DFT results

formula	space group	theory	remark	result
NaScS2	R-3m	DFT-r2SCAN	-	cell volume (hexagonal axes) 240.7 Å³; number of formula units Z 3
CoSb3 skutterudite	-	DFT-r2SCAN	-	unit cell volume (Z = 8) 741.5 Å³; volume per atom 23.17 Å³
CsCl-type AuMg	-	DFT-PBEsol	-	volume of the unit cell 34.67 Å³; number of atoms in the cell 2
indium aluminum antimonide InAlSb2	R3m, rhombohedral	PET-OMAD-S (machine-learned potential)	-	volume of the unit cell (hexagonal axes) 381.0 Å³; number of formula units Z 3
strontium zinc oxide SrZn4O5	P3m1, trigonal	DFT-r2SCAN	-	cell volume (Z = 2) 267.8 Å³
potassium silver selenide K3AgSe2	R-3c, rhombohedral	r²SCAN+rVV10	-	unit cell volume (hexagonal axes, Z = 6) 1236 Å³; volume per atom 34.33 Å³
TiFe3CoAu	R3m	DFT-PBEsol	doubtful	cell volume V (hexagonal axes) 222.8 Å³; number of atoms in the cell 18
Ga3B4P7	I-4m2	DFT-PBEsol	-	cell volume (28 atoms) 416.0 Å³